First-principles data

Task: estimate the r2SCAN result for Ta<sub>2</sub>WMo (space group No. 225).
Answer: unscreened Drude ħω_p 7.95 eV, position of the lowest plasmon resonance 15.03 eV, Q<sub>LSP</sub> (−ε′/ε″) at 633 nm 0.18, α<sub>s</sub> (opaque sample) 34 %, luminous transmittance of a 10 nm thick film 27 % and average interband ε₂ between 800 and 2500 nm 26

Task: estimate the r2SCAN result for In<sub>5</sub>Te (space group No. 65).
Answer: unscreened Drude ħω_p 5.82 eV, unscreened plasma energy (minimum over polarisation directions) 5.56 eV, position of the lowest plasmon resonance 11.67 eV, Q<sub>LSP</sub> (−ε′/ε″) at 633 nm 0.97, α<sub>s</sub> (opaque sample) 23 % and luminous transmittance of a 10 nm thick film 18 %

Task: estimate the r2SCAN result for La<sub>3</sub>NiCu<sub>3</sub> (space group No. 44).
Answer: unscreened Drude ħω_p 3.35 eV, unscreened plasma energy (minimum over polarisation directions) 2.83 eV, position of the lowest plasmon resonance 11.58 eV, Q<sub>LSP</sub> (−ε′/ε″) at 633 nm 0.44, α<sub>s</sub> (opaque sample) 37 % and luminous transmittance of a 10 nm thick film 30 %

Q: What does r2SCAN give for MgTiPd<sub>2</sub>Cu<sub>2</sub>Al<sub>2</sub> (space group No. 115)?
A: The unscreened Drude ħω_p is 4.44 eV, the unscreened plasma energy (minimum over polarisation directions) is 4.11 eV, the position of the lowest plasmon resonance is 15.05 eV, the α<sub>s</sub> (opaque sample) is 43 %, the luminous transmittance of a 10 nm thick film is 25 % and the width of the hyperbolic region is 0.00 eV.

Task: estimate the r2SCAN+rVV10 result for TaPd<sub>2</sub>Te<sub>3</sub> (space group No. 11).
Answer: unscreened Drude ħω_p 2.15 eV, unscreened plasma energy (minimum over polarisation directions) 0.92 eV, position of the lowest plasmon resonance 16.85 eV, α<sub>s</sub> (opaque sample) 57 %, luminous transmittance of a 10 nm thick film 31 % and width of the hyperbolic region 0.00 eV

Task: estimate the r2SCAN result for Nb<sub>2</sub>CrMn<sub>3</sub> (space group No. 166).
Answer: unscreened Drude ħω_p 3.35 eV, unscreened plasma energy (minimum over polarisation directions) 3.18 eV, position of the lowest plasmon resonance 9.85 eV, α<sub>s</sub> (opaque sample) 40 %, luminous transmittance of a 10 nm thick film 15 % and width of the hyperbolic region 0.00 eV

Q: What does r2SCAN give for Pt<sub>7</sub>Ge (space group No. 225)?
A: The unscreened Drude ħω_p is 4.48 eV, the Q<sub>LSP</sub> (−ε′/ε″) at 633 nm is 0.36, the α<sub>s</sub> (opaque sample) is 29 %, the luminous transmittance of a 10 nm thick film is 18 % and the average interband ε₂ between 800 and 2500 nm is 82.

Task: estimate the r2SCAN result for Y<sub>2</sub>Ru<sub>5</sub>Ga<sub>9</sub> (space group No. 139).
Answer: unscreened Drude ħω_p 2.36 eV, unscreened plasma energy (minimum over polarisation directions) 2.17 eV, position of the lowest plasmon resonance 17.20 eV, α<sub>s</sub> (opaque sample) 50 %, luminous transmittance of a 10 nm thick film 23 % and width of the hyperbolic region 0.00 eV